Within r²SCAN+rVV10, Cl₅Pb₂Rb (I4/mcm, no. 140) is found to have a unit cell volume of 889.0 Å³ and a number of formula units Z of 4. Within rev-vdW-DF2, Au₂O₆PdTi (C2/m, no. 12) is found to have a unit cell volume of 276.0 Å³ and a number of formula units Z of 2. Within GGA-PBEsol, CaSe₄Sn₃ (Pm3̄m, no. 221) is found to have a conventional cell volume (Z = 1) of 208.9 Å³. Within GGA-PBE, B₆Mo₂PaU (P6̄m2, no. 187) is found to have a unit cell volume (Z = 1) of 119.4 Å³. Within rMS-RPBEl, LaZr₃ (Pmm2, no. 25) is found to have a volume of the unit cell (Z = 1) of 103.7 Å³ and a volume per atom of 25.93 Å³. stannite Ag₂GeSe₄Zn was studied in HSE06, where its cell volume V equals 402.4 Å³ and its number of atoms in the cell equals 16. Within PBE+D3(BJ), rock-salt LiBr (Fm-3m) is found to have a unit-cell volume of 156.2 Å³ and a number of formula units Z of 4. SrBi2O6 (P-31m) was studied in GGA-PBEsol, where its unit-cell volume (Z = 1) equals 144.2 Å³ and its volume per atom equals 16.02 Å³. Cu₂GaInO₄ (C2/m, no. 12) was studied in GGA-PBEsol, where its cell volume (16 atoms) equals 195.5 Å³. Within TM, Ir₂NiSi₂ (P3̄m1, no. 164) is found to have a unit-cell volume (Z = 1) of 66.38 Å³. Within GGA-PBE, Co₉NbTa₂ (P4/mmm, no. 123) is found to have a unit cell volume (12 atoms) of 143.7 Å³. ThCu2P2 (P4/nmm) was studied in r²SCAN, where its unit cell volume equals 163.9 Å³, its number of formula units Z equals 2 and its volume per atom equals 16.39 Å³. Within PET-OMat-S (machine-learned potential), ordered Hg₀.₅Cd₀.₅Se (Pmc2₁, no. 26) is found to have a unit cell volume of 243.1 Å³, a number of atoms in the cell of 8 and a volume per atom of 30.39 Å³. Within r²SCAN+rVV10, AsDy₅Se₅ (C2/m, no. 12) is found to have a conventional cell volume of 560.1 Å³, a number of formula units Z of 2 and a volume per atom of 25.46 Å³. AgGaHg₂Te₄ (I4̄2m, no. 121) was studied in AM05, where its volume of the unit cell (16 atoms) equals 520.5 Å³. CuPbS₃Y (P2₁/m, no. 11) was studied in GGA-PBEsol (remark: doubtful: it relaxed to a cell whose proportions differ from the given one's by over 8%), where its unit cell volume equals 250.2 Å³ and its number of atoms in the cell equals 12. Within PET-OMAD-S (machine-learned potential), GaIn₂N₃ (P3̄m1, no. 164) is found to have a volume of the conventional unit cell of 69.20 Å³, a number of atoms in the cell of 6 and a volume per atom of 11.53 Å³. Within r²SCAN, Cl₁₂NSc₇ (R3̄, no. 148) is found to have a unit cell volume (hexagonal axes) of 1279 Å³ and a number of formula units Z of 3. AgGaTe₂ (Fdd2, no. 43) was studied in PBE+D3(BJ), where its unit cell volume (32 atoms) equals 978.6 Å³. LaFe4P12 (Im-3) was studied in r²SCAN, where its unit-cell volume equals 475.3 Å³ and its number of formula units Z equals 2. Cl₆LiOs (R3̄, no. 148) was studied in GGA-PBEsol, where its unit cell volume (hexagonal axes, 24 atoms) equals 525.6 Å³. Within SCAN, wurtzite InSb is found to have a unit-cell volume (4 atoms) of 138.8 Å³. Within PET-MAD-S 1.6 (machine-learned potential), Al₄In₂P₅Sb (P3m1, no. 156) is found to have a volume of the unit cell of 283.0 Å³ and a number of formula units Z of 1. Au₂Ca₂Zn (P4/mbm, no. 127) was studied in PET-MAD-S 1.6 (machine-learned potential), where its cell volume V (10 atoms) equals 233.9 Å³. HfN₂STi (I4mm, no. 107) was studied in SevenNet-0 (machine-learned potential), where its volume of the conventional unit cell equals 186.3 Å³ and its number of formula units Z equals 2. Within r²SCAN+U, γ-Fe₂O₆W is found to have a cell volume V (36 atoms) of 381.2 Å³. Within GGA-PBEsol, Ir₂ScZr (Fm3̄m, no. 225) is found to have a unit cell volume of 270.6 Å³ and a number of atoms in the cell of 16. Ca₃F₂O₁₂Ta₄ (R3̄m, no. 166) was studied in r²SCAN, where its volume of the unit cell (hexagonal axes, Z = 3) equals 849.2 Å³. AlMoRu₂ (Fm3̄m, no. 225) was studied in MACE-MPA-0 (machine-learned potential), where its cell volume (16 atoms) equals 228.6 Å³. ZnSc8Hf4Zr2N15 (I4/m) was studied in r²SCAN, where its unit cell volume (60 atoms) equals 687.0 Å³. Within GGA-PBEsol, In (Cmce, no. 64) is found to have a unit cell volume of 226.7 Å³ and a number of atoms in the cell of 8. PPtSr (P2₁/c, no. 14) was studied in r²SCAN, where its unit cell volume equals 278.8 Å³, its number of atoms in the cell equals 12 and its volume per atom equals 23.23 Å³.